First-principles data

Calculations on Ca3PBr3 (Pm-3m) with DFT (PBEsol) yield a formation energy of -1.88 eV/atom.
With r2SCAN meta-GGA, we obtain for Na(C2H5O2N)(NO3) (Cc) a formation energy of -0.74 eV/atom.
With LAK, we obtain for Co1 In4 (Pm-3m, No. 221) a formation energy of 0.12 eV/atom.
Calculations on Au1 Ge1 Zr1 (P-6m2, No. 187) with DFT (PBEsol) yield a formation energy of -0.59 eV/atom.
Calculations on Cs2 I5 Sc1 (I4mm, No. 107) with r2SCAN+rVV10 yield a formation energy of -1.59 eV/atom.
With r2SCAN+rVV10, we obtain for As1 Bi1 Sb1 (C2/m, No. 12) a formation energy of 0.01 eV/atom.
Calculations on In4GaP5 (I-4) with MACE-MPA-0 (machine-learned potential) yield a formation energy of -0.26 eV/atom.
Calculations on Cs2 O4 Tc1 (Pnma, No. 62) with r2SCAN meta-GGA yield a formation energy of -1.86 eV/atom.
With r2SCAN+D3(BJ), we obtain for Cd1 Li1 Na1 S2 Se2 Si1 (P1, No. 1) a formation energy of -1.03 eV/atom.
Calculations on ordered Na0.375Li0.625Cl (R-3m, No. 166) with r2SCAN meta-GGA yield a formation energy of -2.06 eV/atom.
Calculations on Ca1 Cu1 Ge2 Zn1 (I-4m2, No. 119) with PET-OMat-S (machine-learned potential) yield a formation energy of -0.37 eV/atom.
With r2SCAN meta-GGA, we obtain for Ag3Au2Ga (Pmm2) a formation energy of -0.01 eV/atom.
Calculations on Bi2 Fr1 In1 (C2/c, No. 15) with r2SCAN+rVV10 yield a formation energy of -0.32 eV/atom.
With r2SCAN meta-GGA, we obtain for As4 Cu3 La3 (I-43d, No. 220) a formation energy of -1.03 eV/atom.
Calculations on PbHfI6 (C2/m) with r2SCAN+rVV10 yield a formation energy of -0.87 eV/atom.
With PET-OMat-S (machine-learned potential), we obtain for Pt1 S3 Se3 Ti2 (P3m1, No. 156) (remark: doubtful: it includes the strain energy of another functional's geometry) a formation energy of -0.91 eV/atom.
With mBEEF, we obtain for H8 Mg1 Sr1 Zn2 (Cmmm, No. 65) (remark: doubtful: it includes the strain energy of another functional's geometry) a formation energy of -0.01 eV/atom.
Calculations on Co3 Ge2 La1 (P6_3/mmc, No. 194) with r2SCAN meta-GGA yield a formation energy of -0.38 eV/atom.
With r2SCAN meta-GGA, we obtain for Rh2Pt6In (P42/mnm) a formation energy of -0.17 eV/atom.
With DFT (PBEsol), we obtain for Co3 Ti2 Y1 (P4/mmm, No. 123) a formation energy of -0.32 eV/atom.
Calculations on Al2 Co1 La5 (Pbam, No. 55) with r2SCAN meta-GGA yield a formation energy of -0.20 eV/atom.
With r2SCAN meta-GGA, we obtain for Fe1 Mn1 (Imma, No. 74) a formation energy of 0.10 eV/atom.
With r2SCAN meta-GGA, we obtain for sillenite-type bismuth silicon oxide a formation energy of -1.45 eV/atom.
Calculations on Ir5 Mg1 Nb4 (P4/mmm, No. 123) with r2SCAN meta-GGA yield a formation energy of -0.56 eV/atom.
With r2SCAN meta-GGA, we obtain for In4Bi3P (P-43m) a formation energy of -0.10 eV/atom.
Calculations on Rh1 Zr2 (Cmcm, No. 63) with r2SCAN meta-GGA yield a formation energy of -0.55 eV/atom.
Calculations on wurtzite CdS (P63mc) with r2SCAN+rVV10 yield a formation energy of -0.79 eV/atom. As measured, CdS (P63mc) has a formation enthalpy of -161.9 kJ/mol (greenockite, 298.15 K).
With DFT-LDA, we obtain for delafossite CuInO2 (R-3m) a formation energy of -1.34 eV/atom.
With r2SCAN+rVV10, we obtain for C10H16N4O7Zn (P-1) a formation energy of -0.59 eV/atom.
With SevenNet-l3i5 (machine-learned potential), we obtain for CsBH2F2 (P1) a formation energy of -1.72 eV/atom.
Calculations on dilead trioxide (Pb2O3) (P2_1/c, No. 14) with rev-vdW-DF2 yield a formation energy of -1.07 eV/atom. When it is measured, the formation enthalpy is -491.7 kJ/mol (298 K).
Calculations on Al1 In1 O3 (R-3, No. 148) with r2SCAN meta-GGA yield a formation energy of -2.52 eV/atom.